Computed values

[r²SCAN+rVV10 with independent particles and HSE06's gap] HgNa4P2 (#166): IPA optical dielectric constant = 5.94, difference in optical absorption threshold between polarizations = 0.16 eV, optical absorption coefficient α at 589 nm = 1.16 per μm
[r²SCAN+rVV10 with independent particles and HSE06's gap] KBr2Cl (P4/mmm): IPA optical dielectric constant = 3.50, difference in optical absorption threshold between polarizations = 3.13 eV, theoretical maximum solar cell efficiency for a film 500 nm thick = 1.2 %, optical absorption coefficient α at 589 nm = 0.00 per μm
[r²SCAN with independent particles and r²SCAN's gap] MgSrSi (#62): IPA optical dielectric constant = 16.61, difference in optical absorption threshold between polarizations = 0.76 eV
[r²SCAN+rVV10 with independent particles and HSE06's gap] NaCuS (Cmcm): IPA optical dielectric constant = 5.04, reciprocal dispersive power = 11.1, difference in optical absorption threshold between polarizations = 0.20 eV, theoretical maximum solar cell efficiency for a film 500 nm thick = 1.4 %, optical absorption coefficient α at 589 nm = 0.00 per μm
[r²SCAN with independent particles and HSE06's gap] LaB2O4Cl (#5), gap: HSE06, wavelength: 589, thickness: 500: IPA optical dielectric constant = 3.06
[r²SCAN with independent particles and HSE06's gap] SnTaNF4 (P4): IPA optical dielectric constant = 3.61, reciprocal dispersive power = 19.0, difference in optical absorption threshold between polarizations = 0.51 eV, theoretical maximum solar cell efficiency for a film 500 nm thick = 1.4 %, optical absorption coefficient α at 589 nm = 0.00 per μm
[r²SCAN with independent particles and HSE06's gap] wolframite-type MgWO4 (P2/c): IPA optical dielectric constant = 4.40, reciprocal dispersive power = 28.7, difference in optical absorption threshold between polarizations = 0.22 eV, theoretical maximum solar cell efficiency for a film 500 nm thick = 0.0 %, optical absorption coefficient α at 589 nm = 0.00 per μm
[r²SCAN with independent particles and HSE06's gap] wurtzite gallium arsenide, gap: HSE06, wavelength: 589, thickness: 500: IPA optical dielectric constant = 10.26 [measured: GaAs (F-43m): electronic permittivity = 10.9 (used at 9-11 um)]
[r²SCAN with independent particles and HSE06's gap] sodium carbide (#142): IPA optical dielectric constant = 2.64, reciprocal dispersive power = 29.1, difference in optical absorption threshold between polarizations = 0.52 eV, optical absorption coefficient α at 589 nm = 0.00 per μm
[r²SCAN with independent particles and HSE06's gap] CuYS2 (#62): IPA optical dielectric constant = 6.60, difference in optical absorption threshold between polarizations = 0.09 eV, theoretical maximum solar cell efficiency for a film 500 nm thick = 4.8 %, optical absorption coefficient α at 589 nm = 0.00 per μm
[r²SCAN with independent particles and HSE06's gap] SnP2Se2S4 (#1), gap: HSE06, wavelength: 589, thickness: 500: IPA optical dielectric constant = 7.56
[r²SCAN+rVV10 with independent particles and r²SCAN+rVV10's gap] Cd2SeI2 (#166): IPA optical dielectric constant = 6.93, difference in optical absorption threshold between polarizations = 0.14 eV
[r²SCAN with independent particles and HSE06's gap] clinopyroxene CaZnGe2O6 (C2/c): IPA optical dielectric constant = 3.26, reciprocal dispersive power = 47.0, difference in optical absorption threshold between polarizations = 0.36 eV, optical absorption coefficient α at 589 nm = 0.00 per μm
[r²SCAN with independent particles and HSE06's gap] Ag3VO4 (R3c), gap: HSE06, wavelength: 589, thickness: 500: IPA optical dielectric constant = 5.33
[r²SCAN+rVV10 with independent particles and HSE06's gap] chalcopyrite AgGaSe2 (I-42d): IPA optical dielectric constant = 7.22, difference in optical absorption threshold between polarizations = 0.27 eV, theoretical maximum solar cell efficiency for a film 500 nm thick = 28.1 %, optical absorption coefficient α at 589 nm = 4.88 per μm [measured: electronic permittivity = 6.8 (chalcopyrite)]
[r²SCAN with independent particles and HSE06's gap] NbTiSbO6 (#5): IPA optical dielectric constant = 5.56, reciprocal dispersive power = 16.0, difference in optical absorption threshold between polarizations = 0.32 eV, optical absorption coefficient α at 589 nm = 0.00 per μm